{"compound": "TiSnSi2O7", "space_group": "C2, no. 5", "method": "r2SCAN", "cell volume (22 atoms) [Å³]": 259.2}
{"compound": "AlIrTaLi", "space_group": "F-43m, no. 216", "method": "LDA", "unit cell volume (Z = 4) [Å³]": 222.3}
{"compound": "ScAlO3", "space_group": "Imma", "method": "r2SCAN", "unit cell volume (Z = 4) [Å³]": 189.8}
{"compound": "wurtz-stannite CdAg2SiS4", "method": "r2SCAN", "conventional cell volume [Å³]": 355.5, "number of formula units Z": 2, "volume per atom [Å³]": 22.22}
{"compound": "SnInAu", "space_group": "Ima2, no. 46", "method": "HSE06", "conventional cell volume (12 atoms) [Å³]": 274.1, "volume per atom [Å³]": 22.84}
{"compound": "GaAl7Zn2Pd6Sr4", "space_group": "I-42m, no. 121", "method": "r2SCAN", "cell volume V [Å³]": 808.3, "number of formula units Z": 2}
{"compound": "BiZrBaNaO6", "space_group": "P4/nmm, no. 129", "method": "PBE", "conventional cell volume [Å³]": 297.5, "number of atoms in the cell": 20}
{"compound": "AuCd-type PtMo", "method": "MEAM (force field)", "unit-cell volume (4 atoms) [Å³]": 59.22}
{"compound": "In2Ta3Te6", "space_group": "R32, no. 155", "method": "PBEsol", "unit cell volume (hexagonal axes) [Å³]": 906.0, "number of formula units Z": 3}
{"compound": "W3O12B2", "space_group": "Cm, no. 8", "method": "r2SCAN", "volume of the unit cell [Å³]": 469.2, "number of formula units Z": 2}
{"compound": "SrNbPO2", "space_group": "P4/mmm", "method": "PBEsol", "unit cell volume (Z = 1) [Å³]": 81.59, "volume per atom [Å³]": 16.32}
{"compound": "HfSSe", "space_group": "P2/m, no. 10", "method": "PBE+D3(BJ)", "conventional cell volume [Å³]": 137.7, "number of atoms in the cell": 6, "volume per atom [Å³]": 22.94}
{"compound": "ZnIr2Hf", "space_group": "Fm-3m, no. 225", "method": "PET-OMat-S (machine-learned potential)", "unit cell volume (16 atoms) [Å³]": 251.8}
{"compound": "c-boron nitride", "method": "LDA", "volume of the unit cell [Å³]": 46.10, "number of formula units Z": 4}
{"compound": "4H-tin disulfide", "method": "SevenNet-0+D3(BJ) (machine-learned potential)", "conventional cell volume (6 atoms) [Å³]": 136.0}
{"compound": "CsH2P", "space_group": "Amm2, no. 38", "method": "r2SCAN+D3(BJ)", "unit cell volume (Z = 2) [Å³]": 173.8}
{"compound": "MoSiC2", "space_group": "P63mc", "method": "r2SCAN", "cell volume [Å³]": 82.64, "number of atoms in the cell": 8, "volume per atom [Å³]": 10.33}
{"compound": "Cu3Au-type Pt3Zn", "method": "SevenNet-0 (machine-learned potential)", "volume of the conventional unit cell (Z = 1) [Å³]": 61.24}
{"compound": "Hg2Nd", "space_group": "P6/mmm, no. 191", "method": "r2SCAN", "volume of the conventional unit cell (3 atoms) [Å³]": 75.96, "volume per atom [Å³]": 25.32}
{"compound": "Cu2ZnGeS2TeSe", "space_group": "P1", "method": "HSE06", "conventional cell volume [Å³]": 173.0, "number of formula units Z": 1, "volume per atom [Å³]": 21.63}
{"compound": "GaSnO3(NO)", "space_group": "Pc", "method": "r2SCAN+rVV10", "cell volume V (Z = 2) [Å³]": 172.1}
{"compound": "Ti2ZrBa3O9", "space_group": "Pmm2, no. 25", "method": "rigid-ion Morse (force field)", "remark": "doubtful", "unit-cell volume [Å³]": 203.1, "number of atoms in the cell": 15}
{"compound": "Ti2CCl2 MXene", "method": "r2SCAN", "cell volume [Å³]": 80.20, "number of formula units Z": 1}
{"compound": "Co5Ta", "space_group": "P-62m, no. 189", "method": "EAM (force field)", "volume of the unit cell (6 atoms) [Å³]": 71.69}
{"compound": "ordered Ta0.25Nb0.75Bi", "space_group": "Pmm2, no. 25", "method": "PBEsol", "unit cell volume [Å³]": 179.6, "number of atoms in the cell": 8}
{"compound": "PbBiCa6N2", "space_group": "Fm-3m, no. 225", "method": "r2SCAN", "unit cell volume (40 atoms) [Å³]": 936.4}
{"compound": "GdNaCs2I6", "space_group": "Fm-3m, no. 225", "method": "r2SCAN", "volume of the conventional unit cell (40 atoms) [Å³]": 1866, "volume per atom [Å³]": 46.65}
{"compound": "ordered SnCd0.25Hg0.75Se2", "space_group": "R3m, no. 160", "method": "r2SCAN+D3(BJ)", "volume of the unit cell (hexagonal axes, 48 atoms) [Å³]": 1445}
{"compound": "Sc5As4Se", "space_group": "I4/m, no. 87", "method": "r2SCAN", "cell volume V [Å³]": 409.4, "number of atoms in the cell": 20}
{"compound": "Hg4Zr4C3", "space_group": "P-3m1, no. 164", "method": "r2SCAN", "unit cell volume (Z = 1) [Å³]": 194.0}
{"compound": "SnPbPd6", "space_group": "P4/mmm, no. 123", "method": "r2SCAN", "volume of the unit cell [Å³]": 131.6, "number of atoms in the cell": 8}
{"compound": "Sn6Pd4La", "space_group": "I-42m, no. 121", "method": "PBEsol", "unit cell volume (22 atoms) [Å³]": 487.3}